Computed values

When rhombohedral Li4CaP2 (R-3m) is calculated with optB88-vdW, the unit cell volume (hexagonal axes, Z = 3) is 352.0 Å³.
When tetragonal SrMn2SiAs (P4/mmm) is calculated with r2SCAN, the cell volume V is 204.2 Å³ and the number of formula units Z is 2.
We ran PBE on Ti3Pt (Pm-3n) and found that its unit-cell volume is 128.0 Å³ and its number of formula units Z is 2.
We ran MS2 on tetragonal MnAgGa2 (P4/mmm) and found that its unit cell volume is 58.42 Å³ and its number of atoms in the cell is 4.
We ran r2SCAN on tetragonal Ir2ZnB2 (I4/mmm) and found that its unit-cell volume (Z = 2) is 111.0 Å³.
When cubic Ca6Pb2NF (Fm-3m) is calculated with r2SCAN, the unit-cell volume (40 atoms) is 949.2 Å³.
We ran rVV10 on orthorhombic Y2SeSCl2 (Pmm2) and found that its cell volume V (Z = 1) is 166.9 Å³ and its volume per atom is 27.81 Å³.
We ran PET-OMat-S (machine-learned potential) on tetragonal RbLiCdS2 (I-4m2) and found that its conventional cell volume (10 atoms) is 250.9 Å³.
When orthorhombic Mn5Cu (Cmmm) is calculated with SevenNet-0 (machine-learned potential) (remark: doubtful: it relaxed to a cell whose proportions differ from the given one's by over 8%), the cell volume V is 135.0 Å³ and the number of formula units Z is 2.
When rhombohedral Li2CuAl2 (R-3m) is calculated with r2SCAN, the volume of the conventional unit cell (hexagonal axes, Z = 3) is 205.3 Å³ and the volume per atom is 13.69 Å³.
When KSr3Zn2 (P4mm) is calculated with SevenNet-0 (machine-learned potential), the unit cell volume (6 atoms) is 245.3 Å³ and the volume per atom is 40.88 Å³.
When tetragonal MnCo2Al (P4/mmm) is calculated with r2SCAN, the conventional cell volume (16 atoms) is 182.0 Å³ and the volume per atom is 11.38 Å³.
When Ni4W (I4/m) is calculated with r2SCAN, the unit cell volume is 113.5 Å³ and the number of formula units Z is 2.
We ran r2SCAN on rhombohedral SrCaPt3Zn (R3m) and found that its cell volume (hexagonal axes, Z = 3) is 344.0 Å³ and its volume per atom is 19.11 Å³.
When tetragonal LaRhAsO (P4/nmm) is calculated with r2SCAN, the unit-cell volume is 145.9 Å³, the number of formula units Z is 2 and the volume per atom is 18.23 Å³.
We ran r2SCAN on monoclinic K2Cd2STe2 (C2/m) and found that its unit-cell volume is 469.7 Å³, its number of atoms in the cell is 14 and its volume per atom is 33.55 Å³.